DFT results

With HSE06 with spin–orbit coupling, we obtain for electron carriers in orthorhombic antiperovskite Sr3SiO a highest power factor over relaxation time (300 K) of 4.3 ×10¹⁰ W/(m K² s), a highest power factor over relaxation time (600 K) of 13 ×10¹⁰ W/(m K² s) and a highest power factor over relaxation time (900 K) of 22 ×10¹⁰ W/(m K² s).
Calculations on V2NiRu (P4/mmm, No. 123) with DFT-r2SCAN (remark: metallic, and in good metals electrons carry most of the heat) yield a bulk over shear modulus of 2.72, a longitudinal sound speed of 6.14 km/s, a transverse sound speed of 3.05 km/s, a mean sound speed of 3.43 km/s, a Debye temperature of 438 K and a minimum lattice thermal conductivity of 1.3 W/(m K).
Calculations on FeSc24Se23S24 (P1, No. 1) with DFT-r2SCAN yield a net moment of 0.03 μB/atom.
With MS0, we obtain for AgIn (Pnma) (remark: doubtful: it includes the strain energy of another functional's geometry) an energy of formation of -0.06 eV/atom.
With DFT-r2SCAN, we obtain for BaAg2Ge2 (I4/mmm, No. 139) a field gradient Vzz (Ba) of 3.83 ×10²¹ V/m², a field gradient's asymmetry (Ba) of 0.00, a quadrupole coupling size (Ba) of 21.8 MHz, a highest NQR line (Ba) of 10.9 MHz, a field gradient Vzz (Ge) of 4.16 ×10²¹ V/m² and a field gradient's asymmetry (Ge) of 0.00.
With HSEsol, we obtain for D019 WCo3 (P63/mmc) a calculated band gap of 0.00 eV.
With r2SCAN+rVV10, we obtain for PdCrTe4 (C2/m, No. 12) an elastic constant (C11) of 50.7 GPa, an elastic constant (C12) of 38.3 GPa, an elastic constant (C13) of 32.3 GPa, an elastic constant (C22) of 91.3 GPa, an elastic constant (C23) of 30.8 GPa and an elastic constant (C33) of 79.6 GPa.
Calculations on Ta2BSb (P63/mmc, No. 194) with DFT-r2SCAN yield a colour CIELAB (L*) of 75, a colour CIELAB (a*) of 5, a colour CIELAB (b*) of 5 and a colour CIELAB (C*) of 7.
With r2SCAN with HSE06 band edges, we obtain for Sc_i in LiScO2 (I41/amd, No. 141) (under the most favorable growth conditions for the defect) (remark: further charges may be stable) a formation energy with Fermi level at valence band top (charge +3) of -11.55 eV, a formation energy with Fermi level at valence band top (charge +2) of -6.90 eV and a formation energy with Fermi level at valence band top (charge +1) of -1.85 eV.
With r2SCAN+rVV10, we obtain for a dilute solid solution of copper in In2SbAs (P-4m2, No. 115) (remark: it replaces In) a heat of solution at saturation of 1.21 eV and a change of volume of -22.8 Å³ per solute atom.
With PET-OMAD-S (machine-learned potential), we obtain for YTaAs (I4/mmm, No. 139) ((001) plane strained biaxially by +2.25%, remaining dimensions unchanged) a lowest optical phonon at the zone centre (negative if imaginary) of 106.0 cm⁻¹.
With DFT-r2SCAN, we obtain for RbNa2BO3 (Pmmn, No. 59) a mean electron mass of 0.47 m_e.
With r2SCAN+rVV10, we obtain for NH4OCN (P4/nmm) a distance to the next valence band of 0.00 eV.
Calculations on C6H18Br2N2Pd (C2/m, No. 12) (lattice parameters set to C6H18Cl2N2Pd values) with HSE12s yield a calculated band gap of 3.82 eV.
With PET-OMAD-S (machine-learned potential), we obtain for Sc6Al2CN (Fm-3m, No. 225) a bulk modulus of 102 GPa.
Calculations on electron carriers in Ge4Te3Se (R3m, No. 160) with HSE06 with spin–orbit coupling yield a highest power factor over relaxation time (300 K) of 9.9 ×10¹⁰ W/(m K² s), a highest power factor over relaxation time (600 K) of 41 ×10¹⁰ W/(m K² s) and a highest power factor over relaxation time (900 K) of 88 ×10¹⁰ W/(m K² s).